DFT results

compound & space group & method & result \\
\hline
tetragonal AlGa$_4$Fe & I4/mcm, No. 140 & DFT-r2SCAN & colour CIELAB (L*) 83; colour CIELAB (a*) 0.00; colour CIELAB (b*) 0.00; colour CIELAB (C*) 0.00 \\
hexagonal Pt$_3$Nd$_7$ & P6$_3$mc, No. 186 & DFT-r2SCAN & colour CIELAB (L*) 81; colour CIELAB (a*) -1; colour CIELAB (b*) 2; colour CIELAB (C*) 2 \\
cubic IrNiTiSc & F$\bar{4}$3m, No. 216 & DFT-r2SCAN & colour CIELAB (L*) 71; colour CIELAB (a*) 5; colour CIELAB (b*) 3; colour CIELAB (C*) 6 \\
ZrIrPtZn & I-4m2 & DFT-r2SCAN & colour CIELAB (L*) 77; colour CIELAB (a*) 0.00; colour CIELAB (b*) -2; colour CIELAB (C*) 2 \\
cubic Au$_2$TiMg & Fm$\bar{3}$m, No. 225 & DFT-r2SCAN & colour CIELAB (L*) 72; colour CIELAB (a*) 0.00; colour CIELAB (b*) 3; colour CIELAB (C*) 3 \\
orthorhombic IrMgAs & Pnma, No. 62 & DFT-r2SCAN & colour CIELAB (L*) 70; colour CIELAB (a*) 3; colour CIELAB (b*) -2; colour CIELAB (C*) 3 \\
orthorhombic Ga$_3$YCa & Cmcm, No. 63 & DFT-r2SCAN & colour CIELAB (L*) 74; colour CIELAB (a*) 1; colour CIELAB (b*) 9; colour CIELAB (C*) 9 \\
tetragonal CrH$_2$ (chromium(II) hydride) & I4/mmm, No. 139 & DFT-r2SCAN & colour CIELAB (L*) 74; colour CIELAB (a*) 0.00; colour CIELAB (b*) 6; colour CIELAB (C*) 6 \\
MgHfIrZn & F-43m & DFT-r2SCAN & colour CIELAB (L*) 67; colour CIELAB (a*) 4; colour CIELAB (b*) -13; colour CIELAB (C*) 14 \\
tetragonal ZnAu$_2$Cu & I$\bar{4}$m2, No. 119 & DFT-r2SCAN & colour CIELAB (L*) 87; colour CIELAB (a*) 7; colour CIELAB (b*) 21; colour CIELAB (C*) 22 \\
orthorhombic TlAg$_6$O$_{11}$N & Fmm2, No. 42 & DFT-r2SCAN & colour CIELAB (L*) 66; colour CIELAB (a*) -10; colour CIELAB (b*) 8; colour CIELAB (C*) 13 \\
Sc6GeTe2Se3 & C2/m & DFT-r2SCAN & colour CIELAB (L*) 62; colour CIELAB (a*) 1; colour CIELAB (b*) -1; colour CIELAB (C*) 1 \\
CaNiCu11 & C2/m & DFT-r2SCAN & colour CIELAB (L*) 83; colour CIELAB (a*) 1; colour CIELAB (b*) 5; colour CIELAB (C*) 5 \\
CsCr3F9 & P6/mmm & r²SCAN+U & colour CIELAB (L*) 49; colour CIELAB (a*) 20; colour CIELAB (b*) 45; colour CIELAB (C*) 49 \\
orthorhombic InHg$_2$Cl & Cmcm, No. 63 & r²SCAN+rVV10 & colour CIELAB (L*) 80; colour CIELAB (a*) -3; colour CIELAB (b*) -3; colour CIELAB (C*) 4 \\
rhombohedral In$_9$Sr$_5$ & R$\bar{3}$m, No. 166 & DFT-r2SCAN & colour CIELAB (L*) 82; colour CIELAB (a*) 1; colour CIELAB (b*) 0.00; colour CIELAB (C*) 1 \\
tetragonal NiB (nickel monoboride) & I4$_1$/amd, No. 141 & DFT-r2SCAN & colour CIELAB (L*) 78; colour CIELAB (a*) -1; colour CIELAB (b*) 3; colour CIELAB (C*) 3 \\
Ta5NbC4 & C2/m & DFT-r2SCAN & colour CIELAB (L*) 77; colour CIELAB (a*) -1; colour CIELAB (b*) 3; colour CIELAB (C*) 3 \\
HfCo2P2 & I4/mmm & DFT-r2SCAN & colour CIELAB (L*) 75; colour CIELAB (a*) 1; colour CIELAB (b*) 2; colour CIELAB (C*) 2 \\
Nb9PdAs7 & P-6 & DFT-r2SCAN & colour CIELAB (L*) 76; colour CIELAB (a*) 2; colour CIELAB (b*) 3; colour CIELAB (C*) 3 \\
rhombohedral Zr$_3$Sc$_5$N$_8$ & R$\bar{3}$m, No. 166 & DFT-r2SCAN & colour CIELAB (L*) 47; colour CIELAB (a*) 68; colour CIELAB (b*) 1; colour CIELAB (C*) 68 \\
chromium germanium carbide MAX phase & P6$_3$/mmc, No. 194 & DFT-r2SCAN & colour CIELAB (L*) 75; colour CIELAB (b*) -1; colour CIELAB (C*) 2 \\
monoclinic Ni$_2$Hf$_4$SbAs & Pm, No. 6 & DFT-r2SCAN & colour CIELAB (L*) 71; colour CIELAB (a*) 3; colour CIELAB (b*) 1; colour CIELAB (C*) 4 \\
tetragonal Zn$_5$Ir$_4$ & I4/mmm, No. 139 & DFT-r2SCAN & colour CIELAB (L*) 78; colour CIELAB (a*) -2; colour CIELAB (b*) -1; colour CIELAB (C*) 3 \\
CaNiGe & P21/c & DFT-r2SCAN & colour CIELAB (L*) 77; colour CIELAB (a*) 3; colour CIELAB (b*) 3; colour CIELAB (C*) 4 \\
Ti2TaMo3 & Cmmm & DFT-r2SCAN & colour CIELAB (L*) 77; colour CIELAB (a*) 1; colour CIELAB (b*) -1; colour CIELAB (C*) 2 \\
orthorhombic Zn$_3$Y$_2$Si & Pmc2$_1$, No. 26 & DFT-r2SCAN & colour CIELAB (L*) 78; colour CIELAB (a*) -1; colour CIELAB (b*) 9; colour CIELAB (C*) 9 \\
cubic AlRuFeV & F$\bar{4}$3m, No. 216 & DFT-r2SCAN & colour CIELAB (L*) 86; colour CIELAB (a*) -2; colour CIELAB (b*) -1; colour CIELAB (C*) 2 \\
tetragonal ZnPdCaGe$_2$ & I$\bar{4}$m2, No. 119 & DFT-r2SCAN & colour CIELAB (L*) 71; colour CIELAB (a*) 4; colour CIELAB (b*) -5; colour CIELAB (C*) 7 \\
tetragonal Al$_2$Pt$_2$La & P4/nmm, No. 129 & DFT-r2SCAN & colour CIELAB (L*) 78; colour CIELAB (a*) 3; colour CIELAB (b*) 5; colour CIELAB (C*) 6 \\
MgPd6Sb2 & P-62m & DFT-r2SCAN & colour CIELAB (L*) 80; colour CIELAB (a*) 2; colour CIELAB (b*) 9; colour CIELAB (C*) 9 \\
cubic GaPtZr$_6$ & Pm$\bar{3}$, No. 200 & DFT-r2SCAN & colour CIELAB (L*) 87; colour CIELAB (a*) -1; colour CIELAB (b*) 11; colour CIELAB (C*) 11 \\